Computed values

[r2SCAN with HSE06 band edges] KZn₄P₃ (space group R3̄m), zinc antisite on the potassium site, Δμ at the growth limit of lowest defect ΔH_f: formation energy in the +1 charge state with the Fermi level at the valence band maximum = 0.34 eV, formation energy in the -1 charge state with the Fermi level at the valence band maximum = 1.89 eV
[r2SCAN+rVV10 with HSE06 band edges] orthorhombic diantimony triselenide (space group Pnma, no. 62), As_Sb, Wyckoff 4c, x = 0.36, y = 0.25, z = 0.96, in the chemical potential limit that most favors the defect: formation energy in the 0 charge state with the Fermi level at the valence band maximum = 0.09 eV